Q: What does r2SCAN+rVV10 with HSE06 band edges give for Fm-3m TiN(100) on C2/m MgV2O6(201) (remark: this method failed a lab check: a barrier's change between two metals on one substrate)?
A: The n-type Schottky barrier is 0.45 eV and the p-type Schottky barrier is 3.53 eV.

Task: estimate the HSEsol result for ordered Sc3Mg0.5Zn0.5O (space group Fm-3m) ((110)-plane biaxial strain: +0.8%).
Answer: V/N 17.0 Å³ per atom

Q: What does DFT-r2SCAN give for Ti6Si2S (space group P-62m)?
A: The single-crystal elastic constant C11 is 262 GPa, the single-crystal elastic constant C12 is 93.1 GPa, the single-crystal elastic constant C13 is 124 GPa, the single-crystal elastic constant C33 is 190 GPa and the single-crystal elastic constant C44 is 105 GPa.

Task: estimate the DFT (LDA) result for neutral oxygen in an interstitial position in SnPt3SSe7 (space group P3m1) (48 atoms per supercell, pure elements as reference) (remark: doubtful: it includes the strain energy of another functional's geometry).
Answer: defect formation energy -1.18 eV